rigid-ion Morse (force field) gives brookite (titanium dioxide) a cell volume of 259.5 Å³ and a number of formula units Z of 8.
HSE06 hybrid DFT predicts that TiKRbCl$_6$ (I$\bar{4}$, tetragonal) has a unit cell volume of 511.2 Å³ and a number of formula units Z of 2.
PBEsol+U gives AlNiTlF$_6$ (P312, trigonal) a volume of the unit cell of 136.2 Å³ and a number of formula units Z of 1.
HSE06+D3 gives O2BrF (Cc) (remark: doubtful: two programs disagree under rev-vdW-DF2) a unit cell volume of 277.3 Å³ and a number of formula units Z of 4.
DFT (PBEsol) gives barium aluminum tantalate (Fm$\bar{3}$m, cubic) a cell volume (Z = 4) of 505.5 Å³.
MACE-MPA-0 (machine-learned potential) gives cubic double perovskite strontium chromium rhenium oxide a unit cell volume (40 atoms) of 497.6 Å³ and a volume per atom of 12.44 Å³.
rigid-ion Morse (force field) predicts that barium zincate (Cmcm, orthorhombic) has a cell volume of 247.8 Å³ and a number of atoms in the cell of 16.
r2SCAN+rVV10 gives SnHg$_2$Cu$_2$O$_5$ (C2/c, monoclinic) a conventional cell volume of 686.8 Å³ and a number of atoms in the cell of 40.
vdW-DF-cx gives sodium bismuth sulfide (R$\bar{3}$m, rhombohedral) a conventional cell volume (hexagonal axes) of 290.0 Å³, a number of formula units Z of 3 and a volume per atom of 24.17 Å³.
r2SCAN meta-GGA gives GaIn$_3$SbAs$_3$ (Pm, monoclinic) a volume of the unit cell (8 atoms) of 233.8 Å³ and a volume per atom of 29.23 Å³.
DFT-LDA predicts that Al$_3$PAs$_2$ (I$\bar{4}$m2, tetragonal) has a volume of the conventional unit cell (12 atoms) of 258.8 Å³.
MACE-MPA-0 (machine-learned potential) gives LuGa2AlO6 (R3) a unit cell volume (hexagonal axes) of 312.5 Å³ and a number of atoms in the cell of 30.
mBEEF predicts that Mg3Rh4Al (P4/mmm) has a unit cell volume of 112.9 Å³ and a number of atoms in the cell of 8.
r2SCAN+U gives RhFeBaO$_6$ (P312, trigonal) a unit-cell volume of 127.5 Å³ and a number of atoms in the cell of 9.
MACE-MPA-0 (machine-learned potential) predicts that SiGe (I$\bar{4}$m2, tetragonal) has a unit cell volume (12 atoms) of 260.5 Å³.
DFT (PBEsol) gives IrNb$_3$ (Pm$\bar{3}$n, cubic) a volume of the unit cell (8 atoms) of 133.2 Å³.
r2SCAN meta-GGA predicts that AuTh2ON (I-4m2) has a conventional cell volume (10 atoms) of 201.9 Å³.
r2SCAN meta-GGA predicts that CoCr$_2$ (I4/mmm, tetragonal) has a unit cell volume of 65.30 Å³, a number of atoms in the cell of 6 and a volume per atom of 10.88 Å³.
DFT (PBE) predicts that AlYSc$_4$N$_6$ (C2, monoclinic) has a unit cell volume (24 atoms) of 279.0 Å³.
SevenNet-0 (machine-learned potential) gives Ga$_2$Pt$_8$Te (P4/mmm, tetragonal) a volume of the unit cell (Z = 1) of 184.2 Å³ and a volume per atom of 16.74 Å³.
DFT (PBE) predicts that In$_4$AsPSb$_2$ (Pm, monoclinic) has a unit cell volume of 256.2 Å³ and a number of formula units Z of 1.
DFT (PBEsol) gives strontium peroxide (I4/mmm, tetragonal) a volume of the unit cell (Z = 2) of 81.68 Å³.
r2SCAN+D3(BJ)-ATM gives Nb$_3$Ti$_2$N$_5$ (C2/m, monoclinic) a unit cell volume (20 atoms) of 203.6 Å³.
PBE+D3(BJ) predicts that NbPBr (P$\bar{6}$m2, hexagonal) has a unit-cell volume (Z = 4) of 236.3 Å³.
DFT (PBE) gives YSi$_2$NbO$_8$ (I$\bar{4}$, tetragonal) a unit cell volume of 246.4 Å³, a number of formula units Z of 2 and a volume per atom of 10.27 Å³.
DFT-LDA gives Si$_5$Ge$_3$ (P$\bar{4}$3m, cubic) a volume of the conventional unit cell of 162.6 Å³ and a number of formula units Z of 1.
r2SCAN+rVV10 predicts that TiGe3Se6 (R3) has a volume of the conventional unit cell (hexagonal axes) of 723.6 Å³ and a number of formula units Z of 3.
optPBE-vdW gives PdK$_2$S$_3$ (C2/m, monoclinic) a unit cell volume (24 atoms) of 577.1 Å³.
DFT (PBE) gives Li16Nb2N8O (R-3) a volume of the conventional unit cell (hexagonal axes) of 786.2 Å³ and a number of formula units Z of 3.
DFT (PBE) gives Al$_2$CaSi$_2$ (P$\bar{3}$m1, trigonal) a volume of the conventional unit cell of 106.1 Å³ and a number of formula units Z of 1.
vdW-DF3-opt1 predicts that Al$_6$RuNi$_5$ (Cmmm, orthorhombic) has a unit-cell volume of 289.0 Å³, a number of atoms in the cell of 24 and a volume per atom of 12.04 Å³.
r2SCAN meta-GGA gives V$_6$SbP (P4$_2$22, tetragonal) a unit-cell volume of 459.2 Å³ and a number of atoms in the cell of 32.